According to G0W0@r²SCAN (with r²SCAN's spin-orbit coupling added), MoTeSe (P6<sub>3</sub>mc) has a theoretical lowest direct G₀W₀ quasiparticle gap including SOC of 1.46 eV and a theoretical difference between the direct and fundamental band gaps (G0W0+SOC) of 0.44 eV.

At the G0W0@r²SCAN (with r²SCAN's spin-orbit coupling added) level, AuIrSe4 (P2/m) shows a theoretical lowest direct G₀W₀ quasiparticle gap including SOC of 1.17 eV and a theoretical difference between the direct and fundamental band gaps (G0W0+SOC) of 0.50 eV.

At the G0W0@r²SCAN (with r²SCAN's spin-orbit coupling added) level, ThPd<sub>2</sub>La<sub>4</sub>Te<sub>8</sub> (P2) shows a theoretical lowest direct G₀W₀ quasiparticle gap including SOC of 1.48 eV and a theoretical difference between the direct and fundamental band gaps (G0W0+SOC) of 0.00 eV.

At the G0W0@r²SCAN (with r²SCAN's spin-orbit coupling added) level, ZrSrN<sub>2</sub> (R-3m) shows a theoretical lowest direct G₀W₀ quasiparticle gap including SOC of 1.66 eV and a theoretical difference between the direct and fundamental band gaps (G0W0+SOC) of 0.53 eV.